CsBeBr3 (R3m)
functional: r2SCAN+rVV10
total spin moment: 0.00 μB per formula unit

Cu3Co2ScO8 (R-3m)
functional: r2SCAN
total spin moment: 0.00 μB per formula unit

YPt2Pb (P6_3/mmc)
functional: r2SCAN
total spin moment: 0.00 μB per formula unit

La2TiCoO6 (Fm-3m)
functional: PBEsol+U
remark: another spin order may be lower
total spin moment: 3.0 μB per formula unit